Simulation summary

1. monoclinic Al2Ca4O11Si2 [C2], B_{Si}, optimal growth conditions for forming the defect: r2SCAN with HSE06 band edges E_form (EF at midgap) -0.44 eV
2. rhombohedral SSb2Te2 [R-3m], Va_{Sb}, optimal growth conditions for forming the defect: r2SCAN+rVV10 with HSE06 band edges formation energy at the VBM for charge state +1 1.00 eV, formation energy at the VBM for charge state 0 0.79 eV, formation energy at the VBM for charge state -1 0.79 eV, formation energy at the VBM for charge state -2 0.79 eV, formation energy at the VBM for charge state -3 0.80 eV
3. monoclinic rubidium thallium plutonium chloride RbTl2PuCl8 [P2/m]: HSE06 calculated Eg (direct) 0.43 eV
4. GdTaO4 [Cmc21]: r²SCAN largest spin magnetic moment in an atom-centered sphere 6.85 μ_B, mean spin-splitting energy over the uppermost 1 eV of the occupied bands 0.017 eV, mean spin splitting ⟨ΔEs⟩ of the empty bands (lowest 1 eV) 0.006 eV, energy of the lowest competing magnetic order relative to the lowest altermagnetic order 0.0 meV per magnetic atom
5. monoclinic BCuS2 [P2_1]: r²SCAN (remark: signs depend on the cell's orientation) piezoelectric modulus d34 -17.5 pC/N, piezoelectric modulus d36 -0.4 pC/N
6. cubic cadmium zinc telluride CdZn3Te4 [P-43m], holes: HSE06 + spin-orbit coupling thermopower at room temperature for a doping level of 1e+18 cm⁻³ 462 uV/K, thermopower at room temperature for a doping level of 1e+19 cm⁻³ 267 uV/K, thermopower at room temperature for a doping level of 1e+20 cm⁻³ 103 uV/K, thermopower at room temperature for a doping level of 1e+21 cm⁻³ 29 uV/K
7. Ca3WO6(010)/BP(110) interface: r2SCAN+rVV10 with HSE06 band edges VBO (Ca3WO6 − BP) -3.07 eV, CBO (Ca3WO6 − BP) -0.402 eV
8. indium(III) phosphide (InP), Mo_{In}: r2SCAN+rVV10 with HSE06 band edges (+/0) CTL above the VBM 1.03 eV, donor ionization energy (+/0) 0.39 eV, acceptor ionization energy (0/−) 1.39 eV, (0/−) CTL below the CBM 0.02 eV
9. MgHgSe2 [P21/m], Cd substituting for Hg, 1 in 8: optB86b-vdW (remark: doubtful: it includes the strain energy of another functional's geometry) substitution energy E_sub -0.6 eV
10. monoclinic cesium silver tantalum sulfide Cs3Ag3Ta2S8 [C2]: r2SCAN+rVV10 electron effective mass me* along the b direction 1.1 mₑ, effective electron mass at 14° to the a direction 1.3 mₑ, electron mass 14° off the ab-plane normal 2.3 mₑ
11. orthorhombic CdCu2GeSe2Te2 [Fmm2], Al_{Ge}: r2SCAN+rVV10 with HSE06 band edges acceptor ionization energy (0/−) 0.03 eV, (0/−) CTL below the CBM 0.58 eV
12. LaNiIn4 [Cmcm]: r²SCAN imaginary part of the interband dielectric function at 3 eV 14, imaginary part of the interband dielectric function at 5 eV 7.4
13. triclinic magnesium silicide MgSi [P-1]: r²SCAN mean Bader atomic volume of magnesium 6.8 Å³, mean Bader atomic volume of silicon 30.8 Å³
14. LuCuS2 [P3m1]: r²SCAN dominant Raman mode frequency 81 cm-1, strongest Raman peak area as % of total spectral area 34, Raman scattering efficiency S of the strongest mode 1500 ×10⁻⁹ per cm per sr, total Raman scattering efficiency S 4300 ×10⁻⁹ per cm per sr, directionally averaged high-frequency permittivity 7.68
15. Sc2NbRh5B2 [P4/mbm]: r²SCAN worst-axis resistivity scaling figure of merit ρ0 × λ 49.7 ×10⁻¹⁶ Ω m²
16. monoclinic strontium rhodium gold nitride Sr6RhAu2N [P2_1/c]: r²SCAN plasma frequency 1.71 eV, Fermi velocity vF (rms) 2.65 ×10⁵ m/s, resistivity–mean free path product (ρλ) 48.2 ×10⁻¹⁶ Ω m², ωp,min 1.62 eV, Drude plasma energy (maximum over directions) 1.82 eV, resistivity–mean free path product along the best axis 42.9 ×10⁻¹⁶ Ω m²